crystal	space group	case	functional	remark	result
HfO4Zr	Cmmm, no. 65	N_O, site 4g at 0.3 0 0	HSE06	-	acceptor level (0/-) above E_v 1.82 eV; acceptor level (0/-) below E_c 3.49 eV
ScS2	P21/c	-	r2SCAN+rVV10	-	density 3.46 g/cm³; ΔE vs. competing phases 140 meV/atom; atomisation energy per atom 5.16 eV atom⁻¹
tetragonal AlCo2SbTa2	I-42d, no. 122	-	r2SCAN	doubtful	m_e* 1.19 m₀
SrMn3P2	C2/m	-	HSE06	-	calculated band gap 0.00 eV
tetragonal Mn2TaZr	P4/mmm, no. 123	-	r2SCAN	-	L* 79; a* value -2; CIELAB b* -1; C* 2
CuPt3O8	R-3m	-	r2SCAN+rVV10	-	stiffness matrix element C11 320 GPa; stiffness matrix element C12 105 GPa; stiffness matrix element C13 34.0 GPa; stiffness matrix element C33 57.8 GPa; stiffness matrix element C44 15.5 GPa; stiffness matrix element C14 4.2 GPa
orthorhombic Fe3N	C2221, no. 20	-	r2SCAN	-	distance between the nearest iron and nitrogen atoms 1.92 Å
Sc6MgAl3	P21/m	-	r2SCAN	-	electric field gradient V_zz at Mg 0.51 ×10²¹ V/m²; asymmetry parameter of the electric field gradient at Mg 0.39; unsigned quadrupole coupling constant (QCC) of Mg 2.47 MHz; highest zero-field quadrupole resonance frequency of the Mg nuclei 0.720 MHz
tetragonal GaTaV2	P4/mmm, no. 123	-	r2SCAN	-	modulus of rigidity 88.1 GPa; Young's modulus E 219 GPa; Poisson's coefficient ν 0.24; density 9.65 g/cm³; bulk modulus B 143 GPa; universal elastic anisotropy index 0.89
orthorhombic Be4PoTe3	Pmn21, no. 31	H_i	r2SCAN, against HSE06's band edges	-	donor ionization energy ΔE_D from the conduction band edge 2.12 eV; acceptor ionisation energy (E_A − E_V) 0.55 eV; distance of the deepest charge transition level from the closer band edge 0.55 eV; E_f(H_i⁺, E_F = E_VBM) 1.60 eV
cubic Ca6CrO7S	F-43m, no. 216	-	PBEsol	-	bulk modulus K 100 GPa
PbCoHBP2O9	P-1	-	r2SCAN+U	-	energy above the convex hull 0.0 meV/atom; density 4.73 g/cm³; formation enthalpy with spin-orbit coupling -2.153 eV atom⁻¹
monoclinic Ac2S6TiV	P21/c, no. 14	-	r2SCAN	-	volume per atom 22.1 Å³/atom
orthorhombic NiPtY2	Amm2, no. 38	-	r2SCAN	-	density of states at the Fermi level 0.73 per eV per atom
CaMgSi	Pnma	at 300 K	r2SCAN	-	κ_lat (a axis) 5.8 W/m-K; lattice thermal conductivity along the b axis 5.9 W/m-K; phonon thermal conductivity parallel to c 5.3 W/m-K
rhombohedral F6NiSr	R-3m, no. 166	Y_Sr, in the growth that favours it most	r2SCAN with HSE06 band edges	further charges may be stable	E_form (E_F at midgap) 0.71 eV
triclinic C14H14Cl4O	P-1, no. 2	-	r2SCAN+rVV10	-	Bader partial charge averaged over C sites 0.11 e; Bader partial charge averaged over H sites 0.05 e; Bader partial charge averaged over O sites -1.20 e; Bader partial charge averaged over Cl sites -0.26 e
hexagonal Hf3Zr4	P63/m, no. 176	-	r2SCAN	-	wavelength of the dip in R(λ) 700 nm; reflectance at the dip 57 %
monoclinic BeO10Si2Zn4	P21, no. 4	-	r2SCAN	-	density 4.20 g/cm³; ΔE vs. competing phases 133 meV/atom; atomisation energy per atom 4.87 eV atom⁻¹
Li2TlAsSe3S	Cm	-	SevenNet-0 (machine-learned potential)	doubtful: it relaxed to a cell whose proportions differ from the given one's by over 8%	volume per atom 25.1 Å³/atom
monoclinic C3Ga3Hf4Nb2	C2/c, no. 15	-	r2SCAN	-	Bader partial charge averaged over Hf sites 1.67 e; Bader partial charge averaged over Nb sites 1.27 e; Bader partial charge averaged over Ga sites -0.97 e; Bader partial charge averaged over C sites -2.11 e
tetragonal F6Li2Tc	P42/mnm, no. 136	-	r2SCAN	-	distance between the nearest technetium and fluorine atoms 1.94 Å; distance between the nearest lithium and fluorine atoms 1.99 Å
orthorhombic CoPS	Pmn21, no. 31	(100)-oriented surface, 13.4 Å film	HSE06	doubtful: it includes the strain energy of another functional's geometry	specific surface energy 1.79 J m-2
cubic HgNa2Pb	F-43m, no. 216	-	r2SCAN	-	Hg 5d PDOS at E_F (states/eV/Hg atom) 0.010; Pb 6s PDOS at E_F (states/eV/Pb atom) 0.015; Pb 6p PDOS at E_F (states/eV/Pb atom) 0.40